Simulation summary

Within LAK, carbon diselenide (CSe2) in No. 136 (remark: doubtful: it includes the strain energy of another functional's geometry) is found to have an energy per atom referenced to the Pnma structure of 19.96 meV/atom.